First-principles data

## In [#229]
DFT-PBEsol results
cell volume V (2 atoms): 52.04 Å³

## AuRhS2 [#47]
DFT-r2SCAN results
cell volume V: 77.28 Å³
number of atoms in the cell: 4
volume per atom: 19.32 Å³

## Ga2BP3 [Cmc21]
PET-MAD-S 1.6 (machine-learned potential) results
cell volume V (24 atoms): 405.6 Å³

## ZrTaSi2O7 [#5]
DFT-PBEsol results
remark: doubtful: the cells may be in different spin or electronic states, so their differences needn't come from the stated change
cell volume V (Z = 2): 258.9 Å³
volume per atom: 11.77 Å³